compound, space group, functional, result
LaOCl, P4/nmm, PBEsol, cell volume V 113.7 Å³; number of formula units Z 2; volume per atom 18.95 Å³
tetragonal PbSiGe2, P-4m2, r²SCAN+rVV10, volume of the conventional unit cell (4 atoms) 103.6 Å³; volume per atom 25.90 Å³
Ga8PAs7, Cm, GFN1-xTB (tight binding), cell volume (32 atoms) 762.8 Å³; volume per atom 23.84 Å³
Ni2AuAg, C2/m, EAM (force field), unit-cell volume (Z = 2) 115.3 Å³; volume per atom 14.41 Å³
monoclinic MoWNb4, P2/m, MACE-MPA-0 (machine-learned potential), conventional cell volume (6 atoms) 103.9 Å³
AgZnAlSe3, Cc, PET-OMAD-S (machine-learned potential), unit cell volume 565.2 Å³; number of formula units Z 4; volume per atom 23.55 Å³
hexagonal Zn4AuNb, P6/mmm, r²SCAN, unit-cell volume (Z = 1) 91.38 Å³
cubic GaEuF6, Fm-3m, r²SCAN, volume of the conventional unit cell 557.4 Å³; number of formula units Z 4; volume per atom 17.42 Å³
monoclinic ZnTeO4, P2/c, r²SCANh, unit cell volume (12 atoms) 132.6 Å³
hexagonal SnSc3, P6_3/mmc, LDA, volume of the unit cell 169.7 Å³; number of atoms in the cell 8
rhombohedral ZrSn2Se6, R-3, HSE06+D3(BJ), "unit-cell volume (hexagonal axes, 27 atoms) 667.9 Å³"
rhombohedral GeSb2Se4, R3m, rev-vdW-DF2, "cell volume V (hexagonal axes, 21 atoms) 545.4 Å³"
L12 Pd3V, -, r²SCAN, cell volume (4 atoms) 58.28 Å³
tetragonal Cd4Sb2Te, I4/mmm, BEEF-vdW, unit-cell volume 492.5 Å³; number of atoms in the cell 14; volume per atom 35.18 Å³
cubic GeC7, P-43m, GFN1-xTB (tight binding), unit cell volume 57.07 Å³; number of atoms in the cell 8
rhombohedral MgY4O4S3, R-3m, r²SCAN, "cell volume (hexagonal axes, 36 atoms) 600.1 Å³"